First-principles data

Task: estimate the r²SCAN result for KNaCdP2O7 (space group P21/c).
Answer: magnetic moment 0.00 μB per formula unit

Task: estimate the r²SCAN result for Mg5Ag (space group P6322).
Answer: magnetic moment 0.00 μB per formula unit

Q: What does r²SCAN+rVV10 give for Na2CdSn (space group P63/mmc)?
A: The total magnetic moment per formula unit is 0.00 μB.

Task: estimate the r²SCAN result for MnAu3Al2 (space group Cmmm).
Answer: net moment 0.00 μB/formula unit

Task: estimate the r²SCAN+U+rVV10 result for Co4O5 (space group P-1).
Answer: magnetic moment 0.00 μB/formula unit

Q: What does r²SCAN give for Pt4CoAl3 (space group P3m1) (remark: another spin order may be lower)?
A: The net magnetic moment is 1.65 μB per formula unit.

Q: What does r²SCAN+rVV10 give for tetragonal NaAuBr4 (sodium gold bromide) (space group I4/mcm, No. 140)?
A: The total magnetic moment is 0.00 μB per formula unit.

Q: What does r²SCAN give for cubic Hf7NbN8 (hafnium niobium nitride) (space group Fm-3m, No. 225)?
A: The total magnetic moment per formula unit is 0.00 μB.

Q: What does r²SCAN give for rhombohedral In5S4Se2 (space group R-3m, No. 166)?
A: The total magnetic moment per formula unit is 0.00 μB.

Task: estimate the PBE0 result for tetragonal V2O5 (vanadium oxide) (space group P4/n, No. 85).
Answer: magnetic moment 0.00 μB per formula unit

Q: What does r²SCAN+U give for hexagonal B4CrNO6 (space group P6_3/m, No. 176)?
A: The magnetic moment is 0.00 μB per formula unit.

Q: What does r²SCAN give for cubic Lu2Pt6B (lutetium platinum boride) (space group Fm-3m, No. 225)?
A: The net magnetic moment is 0.00 μB/formula unit.

Q: What does HSE give for triclinic BeGeLiO3 (space group P-1, No. 2)?
A: The total magnetic moment is 0.00 μB per formula unit.

Q: What does r²SCAN+rVV10 give for tetragonal F4IK (space group I4/mcm, No. 140)?
A: The total magnetic moment is 0.00 μB per formula unit.

Q: What does LDA give for orthorhombic TaVW2S8 (tantalum vanadium tungsten sulfide) (space group Pmm2, No. 25)?
A: The total magnetic moment per formula unit is 0.00 μB.

Task: estimate the r²SCAN+rVV10 result for PuHCl3 (space group P-1).
Answer: net magnetic moment 5.0 μB per formula unit